At the r²SCAN shifted to the HSE06 gap level, monoclinic BaZrSi2O7 [#14] shows a refractive index n (λ → ∞) of 1.73, a high-frequency dielectric constant ε_∞ of 3.00, a refractive index at 589 nm of 1.75, a birefringence Δn at long wavelengths of 0.007, a Δn(589 nm) of 0.007 and an Abbe value of 54.

At the r²SCAN+rVV10 shifted to the HSE06 gap level, Rb2BaCdSb2 [Pmc21] shows a refractive index n (λ → ∞) of 3.08, a high-frequency dielectric constant ε_∞ of 9.50, a refractive index at 589 nm of 3.85, a birefringence Δn at long wavelengths of 0.186, a Δn(589 nm) of 0.700 and a lowest photon energy with direct absorption coefficient α_dir ≥ 1 μm⁻¹ of 0.83 eV.

At the r²SCAN+rVV10 shifted to the HSE06 gap level, monoclinic Cs2TaI4Cl2 [#12] shows a refractive index n (λ → ∞) of 2.02, a high-frequency dielectric constant ε_∞ of 4.08, a refractive index at 589 nm of 2.10, a birefringence Δn at long wavelengths of 0.075, a Δn(589 nm) of 0.191 and a lowest photon energy with direct absorption coefficient α_dir ≥ 1 μm⁻¹ of 1.70 eV.

At the r²SCAN shifted to the HSE06 gap + spin-orbit coupling level, monoclinic PbHf(AsO4)2 [#12] shows a refractive index n (λ → ∞) of 1.87, a high-frequency dielectric constant ε_∞ of 3.49, a refractive index at 589 nm of 1.90, a birefringence Δn at long wavelengths of 0.079, a Δn(589 nm) of 0.083 and an Abbe value of 34.